Simulation summary

Q: What does r²SCAN+rVV10 give for TaNF2 (No. 26)?
A: The calculated density is 6.23 g/cc, the energy relative to the most stable decomposition products is 134 meV atom⁻¹ and the E_coh is 6.21 eV per atom.

Task: estimate the DFT-r2SCAN result for LaAu3Cu2 (P6/mmm).
Answer: V/N 18.9 Å3/atom

Task: estimate the DFT-r2SCAN result for HfNi6Ge4 (P-6m2).
Answer: plasma frequency ω_p 2.87 eV, square root of the mean-square Fermi velocity 2.42 ×10⁵ m/s, ρ·λ 17.2 ×10⁻¹⁶ Ω m², minimum plasma energy ħω_p 2.77 eV, largest intraband plasma frequency 3.07 eV and electrical resistivity times electron mean free path (ρ·λ) for transport along the best axis 14.1 ×10⁻¹⁶ Ω m²

Q: What does DFT-r2SCAN give for Fr2Ga2As2O7 (Imm2)?
A: The energy above the convex hull is 0.0 meV atom⁻¹, the calculated density is 5.39 g/cc and the SOC-corrected formation energy is -1.818 eV per atom.

Task: estimate the SCAN result for Ga4N2AsSb (No. 115).
Answer: mean density of states in a window of roughly ±0.2 eV centred on E_F 0.222 states/eV per atom

Task: estimate the r²SCAN+rVV10 result for gadolinium monoantimonide (GdSb) (No. 225).
Answer: bulk modulus B 63 GPa

Task: estimate the r²SCAN+rVV10 result for ZnBeTe2 (No. 160).
Answer: mean net atomic charge of Zn from Bader analysis 0.57 e, mean net atomic charge of Be from Bader analysis 1.55 e and mean net atomic charge of Te from Bader analysis -1.06 e

Task: estimate the DFT-HSE06 result for SrCrF6 (Fm-3m).
Answer: calculated E_gap 3.24 eV